DFT results

According to DFT-r2SCAN, InCuCoSc (F-43m) has a C11 of 156 GPa, a C12 of 83.8 GPa and a C44 of 84.7 GPa.
At the r²SCAN+rVV10 level, Bi4Au2YLa (P4mm) shows a C11 of 101 GPa, a C12 of 48.0 GPa, a C13 of 58.8 GPa, a C33 of 88.1 GPa, a C44 of 23.7 GPa and a C66 of 31.8 GPa.
According to DFT-r2SCAN, Sr2Ir3InGa4 (P-4m2) has a calculated electronic band gap of 0.00 eV.
According to PET-OMAD-S (machine-learned potential), Rh3Ca2As (R-3m) has a min. optical phonon freq. at Γ (imag. as negative) of 98.20 cm-1.